Calculated properties

With GGA-PBE, we obtain for Bi$_2$Pd$_2$RbCs$_3$As$_2$ (Amm2) a cell volume V of 778.1 Å³, a number of formula units Z of 2 and a volume per atom of 38.91 Å³.
With r2SCAN+U, we obtain for rhombohedral Pb2NiMnO6 (lead nickel manganese oxide) (R3) a cell volume (hexagonal axes, 30 atoms) of 356.4 Å³.
Calculations on ScAlN2 (P2/m) with r²SCAN yield a unit cell volume of 119.1 Å³ and a number of formula units Z of 3.
With GGA-PBEsol, we obtain for Sn$_2$ZrPb$_3$O$_9$ (Amm2) a unit cell volume (Z = 2) of 420.5 Å³.
Calculations on Sn$_2$Hf$_4$N$_3$ (R$\bar{3}$m) with r²SCAN yield a conventional cell volume (hexagonal axes, 27 atoms) of 454.7 Å³.
Calculations on Ge$_3$O$_4$ (P2$_1$/c) with rVV10 yield a conventional cell volume of 191.9 Å³ and a number of formula units Z of 2.
With PET-MAD-S 1.6+D3(BJ) (machine-learned potential), we obtain for 3R-MoS2 (R3m) a unit-cell volume (hexagonal axes, 9 atoms) of 160.2 Å³.
With GGA-PBEsol, we obtain for PtB (platinum monoboride) (P6$_3$/mmc) a volume of the unit cell (Z = 2) of 43.37 Å³.
With r²SCAN, we obtain for Zn$_4$Sr$_3$ (Immm) a cell volume of 402.0 Å³, a number of atoms in the cell of 14 and a volume per atom of 28.72 Å³.
With GGA-PBEsol, we obtain for Sn$_2$CSi$_5$ (Cmm2) a unit-cell volume (Z = 2) of 323.0 Å³.
Calculations on HfAl$_2$PbO$_6$ (P4/mmm) with GGA-PBEsol yield a unit cell volume (Z = 1) of 101.1 Å³.
Calculations on Mn4Ir2PtGa (Imm2) with r²SCAN yield a cell volume of 226.9 Å³ and a number of atoms in the cell of 16.
With PET-MAD-S 1.6 (machine-learned potential), we obtain for RhSr$_2$CaO$_5$ (Immm) a cell volume V of 255.3 Å³ and a number of formula units Z of 2.
Calculations on Zr$_3$S$_4$Se$_2$ (P31m) with LDA yield a volume of the conventional unit cell (9 atoms) of 196.2 Å³.
Calculations on SnInCo$_2$Fe$_8$ (I4/mmm) with PET-OMat-S (machine-learned potential) yield a conventional cell volume (24 atoms) of 308.8 Å³.
Calculations on Ni$_2$Sc$_3$Mg (P4/mmm) with r²SCAN yield a unit cell volume (Z = 1) of 110.0 Å³.